HfZn3 (Pm-3m) was studied in HISS, where its lowest optical phonon at the zone centre (negative if imaginary) equals 116.4 cm⁻¹.

Within r2SCAN+rVV10, TaNb3Se8 (Pm) is found to have a mean Bader charge (Ta) of 1.67 e, a mean Bader charge (Nb) of 1.52 e and a mean Bader charge (Se) of -0.78 e.